Computed values

formula, symmetry, system, functional, remark, result
calcium mercury cadmium fluoride (CaHg₂CdF₈), I-4m2, -, r²SCAN, -, mean Ca Bader volume 11.4 Å³; mean Hg Bader volume 17.1 Å³; mean Cd Bader volume 13.9 Å³; mean F Bader volume 13.2 Å³
LaSc3As2P2, Cmmm, 1 + 1 superlattice, r²SCAN, -, mean atomic volume 22.0 Å³/atom
Mg2Zn11, Pm-3, -, r²SCAN, -, shear modulus 46.4 GPa; modulus of elasticity in tension 117 GPa; lateral contraction ratio ν 0.27; density 6.46 g cm⁻³; bulk modulus under hydrostatic loading 83.3 GPa; universal elastic anisotropy index 0.03
zirconium molybdenum silicide (Zr₂Mo₂Si), C2/m, -, r²SCAN, -, E_form -0.38 eV/atom
Ni3PdO, Pm-3m, -, r²SCAN, -, interband ε2 at 0.5 eV 80; interband ε2 at 0.75 eV 34; interband ε2 at 1 eV 25; interband ε2 at 1.25 eV 18; interband ε2 at 1.5 eV 19; interband ε2 at 2 eV 19
scheelite-type BaWO4, I41/a, -, HSE06, -, magnetization M 0.00 μ_B/atom
sinoite (disilicon dinitride oxide), -, pair made of a P-on-Si substitution and a F-on-O substitution, r²SCAN, -, metastable acceptor level (0/1-) above Ev 4.83 eV; metastable double acceptor level (1-/2-) above Ev 4.26 eV; metastable triple acceptor level (2-/3-) above Ev 5.56 eV
tantalum tungsten telluride (TaWTe₄), Pmn2₁, -, r2SCAN+rVV10, -, nearest-neighbour W–Te distance 2.72 Å; nearest-neighbour Ta–Te distance 2.76 Å
magnesium rhenium nitride (Mg₄ReN₅), I4, -, r²SCAN, -, energy above the convex hull 52 meV per atom; cohesive energy Ec 4.61 eV/atom; density 5.74 g cm⁻³; ΔHf (incl. SOC) -0.774 eV/atom
"a-SiBOxNy (Si:B = 62:38, O:N = 70:30)", -, -, r2SCAN+rVV10, a learned potential made the glass; the cells have voids, speed of sound (longitudinal) 6.89 km/s; shear-wave velocity VS 3.96 km/s
calcium nickel carbide (CaNi₄C), Cmcm, -, r²SCAN, -, mean atomic volume 15.2 Å³/atom
Au2S, Pn-3m, -, r²SCAN, -, frequency of the strongest IR mode 96 cm-1; integrated intensity of the strongest infrared absorption band 5.01 km/mol; IR intensity summed over all modes 7.37 km/mol; max. polar LO freq. 399 cm-1